Computed values

* xenotime-type holmium arsenate, O vacancy: HSE (remark: further charges may be stable; 4f levels left out) (0/+2) level relative to the valence band maximum 2.23 eV, (0/+2) level's depth below the conduction band minimum 3.85 eV
* ZrSc3Ge2C2 (P3m1, #156), Ti atom occupying a Sc lattice site (site 1 of 3), 1/12 substitution: GGA-PBEsol energy of substitution -0.41 eV
* CuNaI2Br6 (P-1, #2): r2SCAN+rVV10 effective mass of holes at an angle of 5° to [110] 0.87 m₀, hole effective mass at 15° from the normal to the ab plane 1.8 m₀, effective mass of holes at an angle of 16° to [1−10] 7.1 m₀
* α-titanium nitride iodide (Pmmn, #59), N vacancy, atomic chemical potentials pinned by the products of host decomposition: r2SCAN+rVV10 with HSE06 band edges (remark: further charges may be stable) formation energy E_f of the defect with charge +3 for a Fermi level at the top of the valence band 0.93 eV, formation energy E_f of the defect with charge +1 for a Fermi level at the top of the valence band 1.60 eV, formation energy E_f of the defect with charge 0 for a Fermi level at the top of the valence band 2.14 eV
* ScAgZnAl (F-43m): GGA-PBEsol (remark: without LO-TO splitting) top zone-centre optical mode 241 1/cm
* Sr2Ge2Se5 (P2_1/c, #14), F atom occupying a Se lattice site, atomic position 4e: 0.32, 0.51, 0.29: r2SCAN+rVV10 with HSE06 band edges (remark: further charges may be stable) (-1/+1) level relative to the valence band maximum 1.57 eV, (-1/+1) level's depth below the conduction band minimum 0.58 eV
* CoDyH6 (R-3m, #166): r²SCAN (remark: 4f levels left out) hull distance 0.0 meV per atom, mass per unit volume 6.49 g/cc
* Ti2P (Pnma, #62): HSE density of states N(E) averaged over approximately EF ± 0.4 eV 0.538 states/eV per atom
* CrMoW (I4mm, #107): r²SCAN unscreened free-carrier plasma energy ħω_p 5.10 eV, lowest bulk plasmon energy 10.81 eV, solar-weighted absorptance of an optically thick sample 35 %, daylight transmission at 10 nm thickness 13 %, bandwidth of hyperbolic dispersion 0.00 eV, ⟨ε2^inter⟩ (800–2500 nm) 66
* PdSe2O5 (C2/c, #15), (110) surface plane, top layer SeO, then 2 O: r2SCAN+rVV10 mean in-plane tensile surface stress 0.3 N/m
* BiAlAsO6 (P-31c): HSE06 with spin–orbit coupling Seebeck tensor component Saa at 300 K without doping 0 μV K⁻¹, Seebeck tensor component Saa at 600 K without doping 2 μV K⁻¹, Seebeck tensor component Saa at 900 K without doping 8 μV K⁻¹, Sc (undoped, 300 K) 8 μV K⁻¹, Sc (undoped, 600 K) 7 μV K⁻¹, Sc (undoped, 900 K) 11 μV K⁻¹
* Be0.25Zn0.75SiN2 (Pna2_1, #33), random substitutional alloy: HSE calculated electronic band gap 5.39 eV
* junction between Si0.875Sn0.125 and Si0.4375Ge0.5625, (001) orientation, at the in-plane lattice constant of Si: HSE06 with spin–orbit coupling Ec(Si0.4375Ge0.5625) - Ec(Si0.875Sn0.125) 0.228 eV, Ev(Si0.875Sn0.125) - Ev(Si0.4375Ge0.5625) -0.094 eV, calculated band gap of Si0.875Sn0.125 0.600 eV, calculated band gap of Si0.4375Ge0.5625 0.733 eV
* InPt2Ca2 (Immm, #71): r²SCAN mean Bader atomic volume of calcium 13.9 Å³, mean Bader atomic volume of platinum 30.1 Å³, mean Bader atomic volume of indium 24.6 Å³
* Ga3AgAs2S2 (P-4m2, #115), constrained to the AgGa3As2Se2 lattice: PET-MAD-S 1.6 (machine-learned potential) lowest zone-center optical phonon frequency (negative if imaginary) 42.42 1/cm
* CsBi2Br7 (P-1): r2SCAN+rVV10 bulk modulus B 16 GPa